First-principles data

Calculations on trigonal CrSeS (P-3m1) with r2SCAN+rVV10 yield a distance between the nearest chromium and sulfur atoms of 2.32 Å and a distance between the nearest chromium and selenium atoms of 2.46 Å.
With PBEsol, we obtain for Li substituting for Cu (site 1 of 4) in trigonal PdAu2Cu4Sn5 (P3m1) (1 in every 12 substituted) (remark: doubtful) a substitutional energy of -0.36 eV.